Formula	Space group	System	Theory	Remark	Top optical phonon [cm⁻¹]
SrPtWO$_{6}$	P312	-	GGA-PBEsol	without LO-TO splitting	746
CuSbSe$_{3}$	Cmc2$_{1}$	-	r2SCAN+rVV10	has imaginary modes; without LO-TO splitting	240
In$_{3}$P$_{2}$As	Pmn2$_{1}$	-	GFN1-xTB (tight binding)	without LO-TO splitting	348
VCrB2	Amm2	-	PET-MAD-S 1.6 (machine-learned potential)	without LO-TO splitting	784
BiGaSe$_{3}$	R3m	-	r2SCAN+D3(BJ)	without LO-TO splitting	219
CoRu$_{3}$Sn$_{8}$	P422	-	MACE-MPA-0 (machine-learned potential)	without LO-TO splitting	177
La$_{6}$BiSe$_{8}$	Fm$\bar{3}$m	-	HSE	without LO-TO splitting	182
Pb$_{3}$Dy$_{14}$S$_{24}$	C2	-	HSE	without LO-TO splitting	327
TlBiS$_{2}$	R$\bar{3}$m	pressurized to 1 GPa	GGA-PBEsol	without LO-TO splitting	240
Cs$_{2}$YbCl$_{4}$	I4/mmm	(001) biaxial strain, ε$_{∥}$ = +1.5%, ε$_{⊥}$ = 0	r²SCAN	without LO-TO splitting	224
FeSn2(CN)6	P-3	-	r2SCAN+rVV10	without LO-TO splitting	2188
BaPdZn$_{2}$	R$\bar{3}$m	lattice fixed to that of BaCuZn$_{2}$	r²SCAN	without LO-TO splitting	204